Computed values

We ran DFT-r2SCAN on ZrCuZn2 (space group Cmcm, #63) and found that its states at the Fermi level is 0.49 per eV per atom.